DFT results

We ran PET-MAD-S 1.6 (machine-learned potential) on RbCsS in F-43m and found that its cell volume V is 507.5 Å³ and its number of formula units Z is 4.
When cadmium selenite in Pnma is calculated with LDA, the unit cell volume is 252.6 Å³, the number of atoms in the cell is 20 and the volume per atom is 12.63 Å³.
We ran HSE06 on NbWSiC₃ in P3m1 and found that its cell volume V (Z = 1) is 73.56 Å³.
When BaTa2O3(AsO4)2 in R-3c is calculated with PBEsol, the unit cell volume (hexagonal axes) is 1403 Å³ and the number of formula units Z is 6.
When ordered Ba₀.₅Sr₀.₅TiO₃ in Cm is calculated with rigid-ion Morse (force field) (remark: doubtful), the unit-cell volume is 249.0 Å³ and the number of atoms in the cell is 20.
When tetragonal perovskite lead titanate is calculated with r2SCAN, the cell volume is 65.25 Å³, the number of atoms in the cell is 5 and the volume per atom is 13.05 Å³.
When Ru₂VGe in Fm-3m is calculated with B3LYP, the unit cell volume is 221.1 Å³ and the number of formula units Z is 4.
When sphalerite zinc telluride is calculated with r2SCAN, the unit cell volume is 228.5 Å³ and the number of atoms in the cell is 8.
We ran r2SCAN+D4 on ZrNbTe in P4/nmm and found that its unit-cell volume is 142.0 Å³ and its number of formula units Z is 2.
When vanadium monoselenide in P6₃/mmc is calculated with r2SCAN+rVV10, the unit-cell volume (4 atoms) is 72.60 Å³ and the volume per atom is 18.15 Å³.
When Zr₃TiO in Pm-3m is calculated with r2SCAN+rVV10, the conventional cell volume is 89.00 Å³ and the number of formula units Z is 1.
We ran r2SCAN on Ni3SiP in Pmc21 and found that its unit cell volume (10 atoms) is 125.4 Å³.